{"compound": "La7MnTa8O8N16", "space_group": "P1", "system": "(110) surface", "method": "DFT-r2SCAN", "γ_surf [J m⁻²]": 1.50}
{"compound": "ordered In0.5Al0.5F2", "space_group": "No. 46", "method": "PBE0", "cell volume per atom [Å^3/atom]": 14.2}
{"compound": "NdY3S6", "space_group": "P21/m", "method": "DFT-r2SCAN", "conduction-band density-of-states effective mass [m₀]": 0.85, "CB effective density of states at 300 K [cm⁻³]": 2e+19, "spacing of the two lowest CBs [eV]": 0.58, "effective mass of a hole (m*_h) [m₀]": 0.78, "m_h* (DOS) [m₀]": 1.0, "effective density of states at the valence band edge at 300 K [cm⁻³]": 2.6e+19}
{"compound": "(HCl)2(Cl2)", "space_group": "No. 8", "method": "DFT-HSE06", "theoretical direct gap E_g^dir [eV]": 4.28, "theoretical band gap with SOC [eV]": 4.17}
{"compound": "lithium zinc phosphide", "space_group": "No. 216", "method": "DFT-r2SCAN", "Li–P nearest-neighbor distance [Å]": 2.47, "Zn–P nearest-neighbor distance [Å]": 2.47}
{"compound": "NiCdGa", "space_group": "No. 38", "method": "PET-OMat-S (machine-learned potential)", "softest optical mode frequency at q = 0 (negative if unstable) [cm⁻¹]": 53.01}
{"compound": "Al3NAs2", "space_group": "P-3m1", "method": "OFR2", "cell volume per atom [Å^3/atom]": 14.6}
{"compound": "La5RhIn2", "space_group": "No. 55", "method": "DFT-r2SCAN", "real permittivity ε′ at 633 nm": -2.2, "imaginary part of the dielectric constant at a wavelength of 633 nm": 19}
{"compound": "delta-lithium aluminate", "method": "DFT-r2SCAN", "mean atoms-in-molecules (AIM) charge on Li [e]": 0.89, "mean atoms-in-molecules (AIM) charge on Al [e]": 2.59, "mean atoms-in-molecules (AIM) charge on O [e]": -1.74}
{"compound": "RbCd4P2As", "space_group": "No. 166", "method": "DFT-r2SCAN", "softest optical mode frequency at q = 0 (negative if unstable) [cm⁻¹]": 37.01}
{"compound": "Rb3Sr2US6", "space_group": "No. 12", "method": "r2SCAN+rVV10", "average Bader volume of Rb [Å³]": 28.4, "average Bader volume of Sr [Å³]": 19.1, "average Bader volume of U [Å³]": 18.6, "average Bader volume of S [Å³]": 35.0}
{"compound": "bilayer HfNCl", "method": "r2SCAN+rVV10", "remark": "this method failed a lab check: normal stiffness", "out-of-plane interlayer force constant per unit area [GPa/nm]": 49.9}
{"compound": "Cs2Tl2PtO6", "space_group": "C2/m", "method": "DFT-r2SCAN", "electron effective mass along a direction 7° from [001] [m₀]": 0.57, "m_e* at 7° from the (100) plane normal [m₀]": 0.73, "electron effective mass along [010] [m₀]": 0.74}
{"compound": "LaCuSn", "space_group": "No. 194", "method": "DFT-r2SCAN", "root mean square electron velocity on the Fermi surface [×10⁶ m/s]": 0.49, "DOS at E_F summed over both spin channels [per eV per atom]": 0.16, "λ": 0.11, "transport electron-phonon coupling constant": 0.12, "phonon energy ħω where cumulative λ_tr(ω) reaches λ_tr/2 [meV]": 12, "phonon energy at which the cumulative resistivity at 77 K reaches 50% of its total [meV]": 11}
{"compound": "skutterudite Sn3Ir2Te3", "method": "r2SCAN+rVV10", "modulus of rigidity [GPa]": 59, "E-modulus [GPa]": 147}
{"compound": "Hg2ZnS3", "space_group": "No. 36", "system": "(100) surface, terminated by HgS over ZnS", "method": "DFT-r2SCAN", "γ_surf [J m⁻²]": 0.24}